When rhombohedral Ag2RuBr6 (space group R-3, no. 148) is calculated with TM, the net magnetic moment is 1.99 μB per formula unit.

We ran LDA on rhombohedral BiFeO3 (space group R3c, no. 161) and found that its net magnetic moment is 0.00 μB per formula unit.

When hexagonal SrY3 (space group P-6m2, no. 187) is calculated with r²SCAN, the net magnetic moment is 0.1 μB per formula unit.

When Na4Li2GeSbS2 (space group I4/mmm) is calculated with r²SCAN, the net magnetic moment is 0.00 μB per formula unit.

When tetragonal RbMgAs (space group P4/nmm, no. 129) is calculated with HSEsol, the net magnetic moment is 0.00 μB per formula unit.

When ScMnFe4 (space group F-43m) is calculated with r²SCAN, the net magnetic moment is 12.94 μB per formula unit.

When monoclinic In3Y4Fe2 (space group P2/m, no. 10) is calculated with MS-B86bl (remark: another spin order may be lower), the net magnetic moment is 3.10 μB per formula unit.

When CuZn4 (space group P-3m1) is calculated with r²SCAN, the net magnetic moment is 0.00 μB per formula unit.